First-principles data

HgAg$_{2}$Cs$_{3}$Cl$_{9}$ in P$\bar{3}$m1, No. 164 by r2SCAN+rVV10 -> CIE 1976 lightness 20, color coordinate a* 11, CIELAB b* -12, chroma C* 16
RuCrTaTi in P4mm, No. 99 by r²SCAN -> CIE 1976 lightness 79, color coordinate a* -1, CIELAB b* -3, chroma C* 3
AlAuLa in Pnma, No. 62 by r²SCAN -> CIE 1976 lightness 79, color coordinate a* -1, CIELAB b* 2, chroma C* 3
Zn$_{5}$CuPt$_{4}$ in P4/mmm, No. 123 by r²SCAN -> CIE 1976 lightness 83, color coordinate a* 0.00, CIELAB b* 9, chroma C* 9
Ag3AsSe4 in P-43m by r2SCAN+rVV10 -> CIE 1976 lightness 59, color coordinate a* -3, CIELAB b* -1, chroma C* 3
SnIn$_{2}$Ag$_{5}$ in I4/mmm, No. 139 by r²SCAN -> CIE 1976 lightness 91, color coordinate a* -2, CIELAB b* 2, chroma C* 2
Al$_{6}$Ag$_{4}$Sr in P$\bar{6}$m2, No. 187 by r²SCAN -> CIE 1976 lightness 84, color coordinate a* 4, CIELAB b* 1, chroma C* 4
Zn$_{9}$Rh$_{2}$Y$_{3}$ in Immm, No. 71 by r²SCAN -> CIE 1976 lightness 83, color coordinate a* 2, CIELAB b* 11, chroma C* 11